Na2PaI6 (space group Pnnm) was studied in hybrid DFT (HSE06), where its theoretical band gap equals 3.25 eV.
ZnGeF$_6$ (space group No. 148) was studied in DFT (r2SCAN), where its bulk modulus equals 36 GPa.
KNa$_3$Li$_2$AlAs$_3$ (space group No. 2) was studied in DFT (r2SCAN), where its bulk modulus equals 24 GPa.
Within hybrid DFT (HSE06), TlTaOBr$_4$ (space group No. 5) is found to have a theoretical band gap of 2.16 eV.
Within DFT (r2SCAN), BiRhSe (space group P213) (at 600 K) is found to have a lattice thermal conductivity of 5.0 W/(m K), an isotopically pure lattice thermal conductivity of 5.1 W/(m K), a lattice thermal conductivity in 100 nm grains of 3.2 W/(m K), a lattice thermal diffusivity of 2.6 mm²/s, an isochoric heat capacity of 1.93 MJ/(m³ K) and a heat capacity weighted anharmonic linewidth percent of frequency of 0.87.
CaAuSi (space group No. 44) was studied in DFT (r2SCAN), where its reflectance (450 nm) equals 42 %, its reflectance (550 nm) equals 46 %, its reflectance (633 nm) equals 42 % and its reflectance (650 nm) equals 42 %.
Within HSE06 + SOC, BaPt$_4$As$_6$ (space group No. 15) is found to have a undoped Seebeck coefficient (third, 600 K) of 166 μV/K and a undoped Seebeck coefficient (third, 900 K) of 78 μV/K.
Y5Ir2Bi (space group I4/mcm) was studied in DFT (r2SCAN), where its elastic constant (C11) equals 101 GPa, its elastic constant (C12) equals 55.5 GPa, its elastic constant (C13) equals 53.2 GPa, its elastic constant (C33) equals 57.2 GPa, its elastic constant (C44) equals 29.2 GPa and its elastic constant (C66) equals 26.5 GPa.
Within r2SCAN with hybrid band edges, the interface between a-Hf$_{0.9}$La$_{0.1}$O$_{1.95}$ and GaN (remark: a learned potential made the glass) is found to have a hole barrier of 1.165 eV.
LaAu$_2$Ge$_2$ (space group No. 129) was studied in DFT (r2SCAN), where its states at the Fermi level per eV per atom of its element (La 5d) equals 0.44, its states at the Fermi level per eV per atom of its element (La 4f) equals 0.092, its states at the Fermi level per eV per atom of its element (Au 5d) equals 0.096, its states at the Fermi level per eV per atom of its element (Ge 4s) equals 0.038 and its states at the Fermi level per eV per atom of its element (Ge 4p) equals 0.28.
Within SevenNet-0 (machine-learned potential), Pb3CdSe4 (space group C2/m) is found to have a volume of 28.4 Å³/atom.
Within r2SCAN and r2SCAN+rVV10, 3R-WSe$_2$ (space group No. 160) (remark: signs depend on the cell's orientation) is found to have an electrons' part of the Pockels coefficient (r33) of 1.17 pm/V, an electrons' part of the Pockels coefficient (r22) of 0.38 pm/V, an electrons' part of the Pockels coefficient (r51) of 0.13 pm/V and an electrons' part of the Pockels coefficient (r13) of 0.06 pm/V.
In$_2$Sn$_2$Bi (space group No. 164) was studied in r2SCAN+rVV10, where its states at the Fermi level equals 0.52 per eV per atom.
Within r2SCANh, NbS2Cl2 (space group C2/m) is found to have an energy of formation of -1.26 eV/atom.
Within DFT (LDA), Sr$_2$MgP$_2$ (space group No. 36) is found to have a theoretical smallest direct gap of 1.380 eV.
Within DFT (r2SCAN), SrAl$_2$SiO$_3$N$_2$(001) (space group No. 19) (O termination above SrAlO, from the bulk band edges) is found to have a surface electron affinity of 0.78 eV.